DFT results

Within r²SCAN, the (121) face of FePd₄ in I4/m, #87 (remark: on (121), O next to Fe and Pd, H to Pd) is found to have an energy of H2O's fragments side by side in r2SCAN of -0.53 eV.